* HfTiW4 (space group F-43m): r2SCAN energy above the convex hull 61 meV atom⁻¹, cohesive energy per atom 7.21 eV per atom, N(E_F) 0.36 per eV per atom, bare Sommerfeld coefficient 5.10 mJ/(mol K²), crystallographic density D_x 15.04 g/cc, SOC-corrected formation energy -0.043 eV per atom
* K3Li2CdF9 (space group P-3m1): r2SCAN energy above the convex hull 43 meV atom⁻¹, cohesive energy per atom 3.50 eV per atom, N(E_F) 0.57 per eV per atom, bare Sommerfeld coefficient 20.2 mJ/(mol K²), crystallographic density D_x 3.41 g/cc
* Tl4Br3F2 (space group C2/m): r²SCAN+rVV10 energy above the convex hull 70 meV atom⁻¹, cohesive energy per atom 2.99 eV per atom, N(E_F) 0.42 per eV per atom, bare Sommerfeld coefficient 8.91 mJ/(mol K²), crystallographic density D_x 7.35 g/cc, SOC-corrected formation energy -1.181 eV per atom
* ScPd₅Se (space group P4/mmm, #123): r2SCAN energy above the convex hull 30 meV atom⁻¹, cohesive energy per atom 4.49 eV per atom, N(E_F) 0.52 per eV per atom, bare Sommerfeld coefficient 8.61 mJ/(mol K²), crystallographic density D_x 9.47 g/cc
* SrZrBi₃ (space group Pbcm, #57): r²SCAN+rVV10 energy above the convex hull 48 meV atom⁻¹, cohesive energy per atom 3.71 eV per atom, N(E_F) 0.58 per eV per atom, bare Sommerfeld coefficient 6.80 mJ/(mol K²), crystallographic density D_x 8.49 g/cc, SOC-corrected formation energy -0.597 eV per atom
* MgSi₂ (space group R3̄m, #166): r2SCAN energy above the convex hull 133 meV atom⁻¹, cohesive energy per atom 3.65 eV per atom, N(E_F) 0.24 per eV per atom, bare Sommerfeld coefficient 1.71 mJ/(mol K²), crystallographic density D_x 2.33 g/cc
* Ba₂Ga₄AlGe₃ (space group P4̄m2, #115): r2SCAN energy above the convex hull 102 meV atom⁻¹, cohesive energy per atom 3.46 eV per atom, N(E_F) 0.32 per eV per atom, bare Sommerfeld coefficient 7.5 mJ/(mol K²), crystallographic density D_x 5.77 g/cc
* Pd₃In (space group Pm3̄m, #221): r2SCAN energy above the convex hull 30 meV atom⁻¹, cohesive energy per atom 4.15 eV per atom, N(E_F) 0.75 per eV per atom, bare Sommerfeld coefficient 7.08 mJ/(mol K²), crystallographic density D_x 11.27 g/cc
* Y₅Ir₂Zn (space group I4/mcm, #140): r2SCAN energy above the convex hull 30 meV atom⁻¹, cohesive energy per atom 5.18 eV per atom, N(E_F) 0.69 per eV per atom, bare Sommerfeld coefficient 12.96 mJ/(mol K²), crystallographic density D_x 7.52 g/cc, SOC-corrected formation energy -0.636 eV per atom
* CaRhIn (space group Pnma, #62): r2SCAN energy above the convex hull 0.0 meV atom⁻¹, cohesive energy per atom 3.92 eV per atom, N(E_F) 0.51 per eV per atom, bare Sommerfeld coefficient 3.57 mJ/(mol K²), crystallographic density D_x 6.55 g/cc
* Fr₅IrO₆ (space group C2/m, #12): r2SCAN energy above the convex hull 14 meV atom⁻¹, N(E_F) 0.44 per eV per atom, bare Sommerfeld coefficient 12.5 mJ/(mol K²), crystallographic density D_x 8.27 g/cc, SOC-corrected formation energy -1.215 eV per atom
* ordered Sr₀.₅Ca₀.₅AuP (space group P3̄m1, #164): r2SCAN energy above the convex hull 0.0 meV atom⁻¹, cohesive energy per atom 3.95 eV per atom, N(E_F) 0.05 per eV per atom, bare Sommerfeld coefficient 0.33 mJ/(mol K²), crystallographic density D_x 7.37 g/cc, SOC-corrected formation energy -1.045 eV per atom
* Ca₂MgRh₄Ga₃ (space group P4̄m2, #115): r2SCAN energy above the convex hull 60 meV atom⁻¹, cohesive energy per atom 4.31 eV per atom, N(E_F) 0.30 per eV per atom, bare Sommerfeld coefficient 7.1 mJ/(mol K²), crystallographic density D_x 6.57 g/cc
* CaRh2Sn4 (space group Pnma): r2SCAN energy above the convex hull 6 meV atom⁻¹, cohesive energy per atom 4.30 eV per atom, N(E_F) 0.29 per eV per atom, bare Sommerfeld coefficient 4.83 mJ/(mol K²), crystallographic density D_x 8.10 g/cc, SOC-corrected formation energy -0.577 eV per atom
* NaPbCu2Cl6 (space group P1): r²SCAN+U+rVV10 energy above the convex hull 41 meV atom⁻¹, N(E_F) 0.13 per eV per atom, bare Sommerfeld coefficient 3.1 mJ/(mol K²), crystallographic density D_x 4.23 g/cc, SOC-corrected formation energy -1.132 eV per atom
* ZnPdGaO₄ (space group C2/m, #12): r2SCAN energy above the convex hull 84 meV atom⁻¹, cohesive energy per atom 4.18 eV per atom, N(E_F) 0.03 per eV per atom, bare Sommerfeld coefficient 0.56 mJ/(mol K²), crystallographic density D_x 6.60 g/cc
* Co₂RhIrSe₈ (space group P2/m, #10): r2SCAN energy above the convex hull 26 meV atom⁻¹, cohesive energy per atom 3.89 eV per atom, N(E_F) 0.29 per eV per atom, bare Sommerfeld coefficient 8.4 mJ/(mol K²), crystallographic density D_x 7.80 g/cc, SOC-corrected formation energy -0.372 eV per atom
* Y₃Pd₃InAl₂ (space group Amm2, #38): r2SCAN energy above the convex hull 12 meV atom⁻¹, cohesive energy per atom 4.70 eV per atom, N(E_F) 0.66 per eV per atom, bare Sommerfeld coefficient 14.04 mJ/(mol K²), crystallographic density D_x 6.78 g/cc
* ScCuZn₃ (space group P2₁/m, #11): r2SCAN energy above the convex hull 57 meV atom⁻¹, cohesive energy per atom 2.72 eV per atom, N(E_F) 0.38 per eV per atom, bare Sommerfeld coefficient 4.45 mJ/(mol K²), crystallographic density D_x 6.64 g/cc
* VNiPd₂ (space group I4/mmm, #139): r2SCAN energy above the convex hull 54 meV atom⁻¹, cohesive energy per atom 4.59 eV per atom, N(E_F) 0.80 per eV per atom, bare Sommerfeld coefficient 7.60 mJ/(mol K²), crystallographic density D_x 10.03 g/cc
* Rb2U2TiS6 (space group C2/m): r²SCAN+rVV10 energy above the convex hull 38 meV atom⁻¹, cohesive energy per atom 5.08 eV per atom, N(E_F) 0.31 per eV per atom, bare Sommerfeld coefficient 7.9 mJ/(mol K²), crystallographic density D_x 4.81 g/cc, SOC-corrected formation energy -1.713 eV per atom
* SnSiP3 (space group Pnma): r2SCAN energy above the convex hull 32 meV atom⁻¹, cohesive energy per atom 3.70 eV per atom, N(E_F) 0.25 per eV per atom, bare Sommerfeld coefficient 2.95 mJ/(mol K²), crystallographic density D_x 3.74 g/cc, SOC-corrected formation energy -0.080 eV per atom
* LaPd₄Zn₆ (space group P6̄m2, #187): r2SCAN energy above the convex hull 82 meV atom⁻¹, cohesive energy per atom 3.16 eV per atom, N(E_F) 0.34 per eV per atom, bare Sommerfeld coefficient 8.8 mJ/(mol K²), crystallographic density D_x 8.58 g/cc
* CaAs₂ (space group Pnma, #62): r2SCAN energy above the convex hull 21 meV atom⁻¹, cohesive energy per atom 3.47 eV per atom, N(E_F) 0.07 per eV per atom, bare Sommerfeld coefficient 0.51 mJ/(mol K²), crystallographic density D_x 4.54 g/cc
* Ba₃Cu₂P₄ (space group C2/m, #12): r2SCAN energy above the convex hull 81 meV atom⁻¹, cohesive energy per atom 3.91 eV per atom, N(E_F) 0.38 per eV per atom, bare Sommerfeld coefficient 8.19 mJ/(mol K²), crystallographic density D_x 5.30 g/cc
* Sr₇Sb₃O₂ (space group I4/mmm, #139): r²SCAN+rVV10 energy above the convex hull 53 meV atom⁻¹, cohesive energy per atom 4.12 eV per atom, N(E_F) 0.29 per eV per atom, bare Sommerfeld coefficient 8.3 mJ/(mol K²), crystallographic density D_x 4.88 g/cc, SOC-corrected formation energy -1.814 eV per atom
* CoIrGa₂ (space group P4/mmm, #123): r2SCAN energy above the convex hull 58 meV atom⁻¹, cohesive energy per atom 4.70 eV per atom, N(E_F) 0.27 per eV per atom, bare Sommerfeld coefficient 2.52 mJ/(mol K²), crystallographic density D_x 12.69 g/cc, SOC-corrected formation energy -0.304 eV per atom
* Cs₇O (space group P6̄m2, #187): r2SCAN energy above the convex hull 0.0 meV atom⁻¹, cohesive energy per atom 1.40 eV per atom, N(E_F) 0.78 per eV per atom, bare Sommerfeld coefficient 14.72 mJ/(mol K²), crystallographic density D_x 2.09 g/cc
* Mg₃Ag₂Ga₉ (space group Immm, #71): r2SCAN energy above the convex hull 46 meV atom⁻¹, cohesive energy per atom 2.66 eV per atom, N(E_F) 0.29 per eV per atom, bare Sommerfeld coefficient 9.5 mJ/(mol K²), crystallographic density D_x 6.02 g/cc
* V₂Ni₅Ir (space group Pbam, #55): r2SCAN energy above the convex hull 30 meV atom⁻¹, cohesive energy per atom 5.21 eV per atom, N(E_F) 0.88 per eV per atom, bare Sommerfeld coefficient 16.64 mJ/(mol K²), crystallographic density D_x 10.62 g/cc, SOC-corrected formation energy -0.248 eV per atom
* ZrPt₃Zn₂ (space group P3̄m1, #164): r2SCAN energy above the convex hull 78 meV atom⁻¹, cohesive energy per atom 5.06 eV per atom, N(E_F) 0.33 per eV per atom, bare Sommerfeld coefficient 4.74 mJ/(mol K²), crystallographic density D_x 14.07 g/cc, SOC-corrected formation energy -0.754 eV per atom
* MgNbRh₂ (space group Fm3̄m, #225): r2SCAN energy above the convex hull 28 meV atom⁻¹, cohesive energy per atom 5.29 eV per atom, N(E_F) 0.77 per eV per atom, bare Sommerfeld coefficient 7.32 mJ/(mol K²), crystallographic density D_x 8.76 g/cc